AmFr$_3$Sb$_2$O$_6$ (P-3m1) / r2SCAN shifted to the HSE06 gap / n(0): 1.87 / optical dielectric constant: 3.48 / refractive index at 589 nm: 1.91 / Δn (long-wavelength limit): 0.079 / birefringence at 589 nm: 0.099 / Abbe number V$_d$: 20
Ga$_2$MgSiAs$_4$ (I-42m) / DFT (r2SCAN) (remark: signs depend on the cell's orientation) / piezoelectric modulus e$_{14}$: 0.06 C m⁻² / piezoelectric modulus e$_{36}$: 0.06 C m⁻²
Sn2Sb2Te5 (P-3m1) / r2SCAN+rVV10 / reflectance at 450 nm: 71 % / reflectance at 550 nm: 67 % / reflectance at 633 nm: 67 % / reflectance at 650 nm: 67 %
ScLi$_2$KI$_6$ (R3) / r2SCAN+rVV10 / potassium electric field gradient (V$_{zz}$): 0.29 ×10²¹ V/m² / electric field gradient asymmetry η at the potassium nucleus: 0.00 / K quadrupolar coupling constant C$_Q$ (absolute value): 0.418 MHz / K NQR frequency ν$_{NQR}$ (highest line): 0.209 MHz / scandium electric field gradient (V$_{zz}$): 0.00 ×10²¹ V/m²
Ca4Sn3GeN8 (R-3m), neutral Ca vacancy (site 2 of 2), 32-atom cell / hybrid DFT (HSE06) / calculated width of the largest electronic gap close to E$_F$: 1.778 eV / calculated energy separation between the highest filled and lowest empty states: 0.000 eV / total magnetization of the cell: 2 μB / maximum spin magnetic moment on a single atom: 0.207 μB
AlAg$_2$CaS$_4$ (I-42m) / DFT (r2SCAN) / reflection dip wavelength λ$_{dip}$: 740 nm / R$_{min}$ at the reflectivity dip: 13 %
In$_3$U(100) surface (Pm-3m), outermost layer 2 In, subsurface UIn and, on the other side, outermost layer UIn, subsurface 2 In / DFT (r2SCAN) / γ$_{avg}$: 1.03 J/m2 / half the trace of the mean surface stress tensor (tensile positive): 1.2 N/m
pilsenite (Bi4Te3) (R-3m) / r2SCAN+rVV10 / imaginary dielectric function ε$_2$ (interband only) at 3 eV: 13 / imaginary dielectric function ε$_2$ (interband only) at 5 eV: 2.6
CsLa2AgS4 (Cmcm) / r2SCAN+SOC / r2SCAN-calculated gap including spin-orbit effects: 1.82 eV
sodium metathioborate (NaBS$_2$) (R-3c), p-type carriers / HSE06+SOC / Seebeck coefficient at 900 K and a carrier concentration of 1e+18 cm⁻³: 691 μV K⁻¹ / Seebeck coefficient at 900 K and a carrier concentration of 1e+19 cm⁻³: 493 μV K⁻¹ / Seebeck coefficient at 900 K and a carrier concentration of 1e+20 cm⁻³: 298 μV K⁻¹ / Seebeck coefficient at 900 K and a carrier concentration of 1e+21 cm⁻³: 121 μV K⁻¹
Hf$_2$Te$_3$Se (Cm) / MS2 (remark: doubtful: it includes the strain energy of another functional's geometry) / enthalpy of formation: -0.96 eV atom⁻¹
AlBe$_2$CuTe$_4$ (I-4) / r2SCAN+rVV10 / net magnetic moment μ: 0.00 μ_B/atom
Y$_5$CaN$_6$ (C2/m) / DFT (r2SCAN) / imaginary dielectric function ε$_2$ (interband only) at 3 eV: 3.8 / imaginary dielectric function ε$_2$ (interband only) at 5 eV: 3.1
Pt$_6$Y$_2$B (R-3m) / DFT (r2SCAN) / elastic constant C$_{11}$: 297 GPa / elastic constant C$_{12}$: 147 GPa / elastic constant C$_{13}$: 146 GPa / elastic constant C$_{33}$: 247 GPa / elastic constant C$_{44}$: 25.4 GPa / elastic constant C$_{14}$: -12.3 GPa
B2 TiBe, neutral Ti-on-Be antisite ($\mathrm{Ti_{Be}}$), 64 atoms per supercell / hybrid DFT (HSE06) (remark: doubtful) / total magnetization of the cell: 2 μB
MgSr$_3$Ge$_2$O$_8$ (P-3m1) / DFT (r2SCAN) / band gap pressure coefficient: 45.8 meV/GPa / calculated V(dE_g/dV): -4.60 eV / calculated slope of the minimum direct gap vs. ln(V/V$_0$): -4.60 eV / incompressibility K: 101 GPa
MnNiIr6 (P4/mmm) / DFT (r2SCAN) / imaginary dielectric function ε$_2$ (interband only) at 0.5 eV: 157 / imaginary dielectric function ε$_2$ (interband only) at 0.75 eV: 100 / imaginary dielectric function ε$_2$ (interband only) at 1 eV: 65 / imaginary dielectric function ε$_2$ (interband only) at 1.25 eV: 58 / imaginary dielectric function ε$_2$ (interband only) at 1.5 eV: 47 / imaginary dielectric function ε$_2$ (interband only) at 2 eV: 42
amorphous Ge32Sb26Te28Se14 / r2SCAN+rVV10 (remark: a learned potential made the glass; this method failed its lab check; its conductivities tend to be low) / Allen-Feldman thermal conductivity at 300 K: 0.159 W/mK / D$_{th}$ at 300 K: 0.121 mm²/s
La6BiAs2Se3 (C2/m) / r2SCAN+rVV10 / bismuth electric field gradient (V$_{zz}$): 3.31 ×10²¹ V/m² / electric field gradient asymmetry η at the bismuth nucleus: 0.85 / Bi quadrupolar coupling constant C$_Q$ (absolute value): 33.7 MHz / Bi NQR frequency ν$_{NQR}$ (highest line): 5.28 MHz / arsenic electric field gradient (V$_{zz}$): 1.16 ×10²¹ V/m² / electric field gradient asymmetry η at the arsenic nucleus: 0.15
B$_2$AsP (I-42d) / DFT (r2SCAN) / static ε$_r$: 9.2
Al$_8$ZnNi$_6$ (R-3) / DFT (r2SCAN) (remark: metallic, and in good metals electrons carry most of the heat) / B/G ratio: 1.56 / longitudinal wave speed c$_L$: 7.17 km s⁻¹ / transverse acoustic velocity: 4.21 km s⁻¹ / average acoustic velocity: 4.67 km s⁻¹ / T$_D$: 584 K / lower limit of lattice thermal conductivity: 1.5 W/mK
Ta8Pt (I4/mmm), (100) surface, 19.2 Å film / optB88-vdW / work function Φ: 4.24 eV
Fe$_4$B$_6$O$_{13}$ (Cc) / r2SCAN+U / cell volume per atom: 11.1 Å³/atom
Li$_2$ZrF$_6$(10-10) [P-31m]/MgF$_2$(100) [P4$_2$/mnm] / r2SCAN+rVV10 / ideal work of separation: 0.498 J/m2 / shortest interfacial contact distance: 1.78 angstrom / interface dipole potential: -1.43 eV
CdMg$_2$Sb$_2$ (P3m1) / r2SCAN+rVV10 / formation energy relative to the convex hull: 10 meV atom⁻¹ / cohesive energy (E$_{coh}$): 2.45 eV atom⁻¹ / density ρ: 5.15 g/cm^3 / energy of formation including the spin-orbit interaction: -0.340 eV atom⁻¹
Sr5Cu2Zn (I4/mcm) / DFT (r2SCAN) / B$_0$: 23 GPa
SnAlCu$_6$ (P-6m2) / DFT (r2SCAN) / average volume of copper atoms by Bader partitioning: 13.1 Å3 / average volume of aluminum atoms by Bader partitioning: 9.1 Å3 / average volume of tin atoms by Bader partitioning: 16.8 Å3
VTl$_2$F$_6$ (Immm) / r2SCAN+U / formation energy relative to the convex hull: 15 meV atom⁻¹ / density ρ: 6.15 g/cm^3 / energy of formation including the spin-orbit interaction: -2.577 eV atom⁻¹
CaCo$_4$Te$_4$O$_{12}$Cl$_2$ (C2/c) / r2SCAN+U+rVV10 / magnitude of the Co spin magnetic moment with spin-orbit coupling: 2.57 μB
InRh5S8 (F-43m) / DFT (r2SCAN) / calculated band gap: 0.00 eV
CuRh$_2$La$_2$Ge$_3$ (Amm2) / DFT (r2SCAN) / DOS(E$_F$): 0.56 per eV per atom
Ca2ScAu2 (P4/mbm) / DFT (r2SCAN) / Sc quadrupolar coupling constant C$_Q$ (absolute value): 13.8 MHz / Sc NQR frequency ν$_{NQR}$ (highest line): 2.96 MHz